r²SCAN gives FeWV$_{14}$ (Cmmm, orthorhombic) a ρ × λ (worst axis) of 10.2 ×10⁻¹⁶ Ω m² and a spin polarisation of the current of 23 %.

r²SCAN predicts that Cr$_{3}$W (P4/mmm, tetragonal) has a ρ × λ (worst axis) of 21.7 ×10⁻¹⁶ Ω m² and a spin polarisation of the current of 9 %.

r²SCAN gives Zn$_{3}$Cu$_{7}$ (C2/m, monoclinic) a ρ × λ (worst axis) of 7.71 ×10⁻¹⁶ Ω m².

r²SCAN predicts that Ba2Pt4Sb3As (P-4m2) has a ρ × λ (worst axis) of 74.9 ×10⁻¹⁶ Ω m².

r²SCAN gives Zn$_{4}$Cu$_{7}$Ge (P$\bar{1}$, triclinic) a ρ × λ (worst axis) of 11.2 ×10⁻¹⁶ Ω m².

r²SCAN predicts that ThNbC2 (Pnma) has a ρ × λ (worst axis) of 34.1 ×10⁻¹⁶ Ω m².

r²SCAN gives InNb4S8 (P63/mmc) a ρ × λ (worst axis) of 54.3 ×10⁻¹⁶ Ω m².

r²SCAN predicts that LaNi4Si4 (I4/m) has a ρ × λ (worst axis) of 23.0 ×10⁻¹⁶ Ω m².

r²SCAN predicts that IrThSi$_{3}$ (I4mm, tetragonal) has a ρ × λ (worst axis) of 29.4 ×10⁻¹⁶ Ω m².

r²SCAN predicts that RhNiHf$_{2}$ (P2$_{1}$/m, monoclinic) has a ρ × λ (worst axis) of 17.8 ×10⁻¹⁶ Ω m².

r²SCAN predicts that RhNi$_{2}$MgN (P4/mmm, tetragonal) has a ρ × λ (worst axis) of 10.6 ×10⁻¹⁶ Ω m².

r²SCAN predicts that Ir$_{2}$Ni (Immm, orthorhombic) has a ρ × λ (worst axis) of 6.75 ×10⁻¹⁶ Ω m².

r²SCAN predicts that ScZn11Ga (C2/m) has a ρ × λ (worst axis) of 17.7 ×10⁻¹⁶ Ω m².

r²SCAN predicts that Ni$_{4}$Hf$_{3}$Si$_{2}$ (P$\bar{6}$2m, hexagonal) has a ρ × λ (worst axis) of 28.6 ×10⁻¹⁶ Ω m².

r²SCAN+rVV10 gives IrLa$_{6}$P$_{2}$Se$_{3}$ (C2/m, monoclinic) a ρ × λ (worst axis) of 79.1 ×10⁻¹⁶ Ω m².

r²SCAN predicts that Hf$_{3}$P$_{2}$ (Pnma, orthorhombic) has a ρ × λ (worst axis) of 32.6 ×10⁻¹⁶ Ω m².

r²SCAN predicts that Al$_{5}$Mn (Pmma, orthorhombic) has a ρ × λ (worst axis) of 34.2 ×10⁻¹⁶ Ω m².

r²SCAN predicts that ordered Hf$_{0.75}$Zr$_{0.25}$V$_{2}$ (P3m1, trigonal) has a ρ × λ (worst axis) of 18.5 ×10⁻¹⁶ Ω m² and a spin polarisation of the current of 23 %.

r²SCAN+rVV10 predicts that Pt$_{2}$OsLa$_{6}$Cl$_{3}$ (C2/m, monoclinic) has a ρ × λ (worst axis) of 96.6 ×10⁻¹⁶ Ω m².

r²SCAN gives Ba2PdPaO6 (P4/mmm) a ρ × λ (worst axis) of 508 ×10⁻¹⁶ Ω m².

r²SCAN predicts that In$_{2}$Mg$_{2}$La (P4/nmm, tetragonal) has a ρ × λ (worst axis) of 50.9 ×10⁻¹⁶ Ω m².

r²SCAN predicts that Al$_{2}$CaLi$_{2}$Ge$_{2}$ (R$\bar{3}$m, rhombohedral) has a ρ × λ (worst axis) of 97.7 ×10⁻¹⁶ Ω m².

r²SCAN predicts that Pt$_{2}$Hf$_{2}$Sr (I4/mmm, tetragonal) has a ρ × λ (worst axis) of 24.1 ×10⁻¹⁶ Ω m².

r²SCAN predicts that GaNb$_{4}$SiC$_{2}$ (P$\bar{6}$m2, hexagonal) has a ρ × λ (worst axis) of 40.8 ×10⁻¹⁶ Ω m².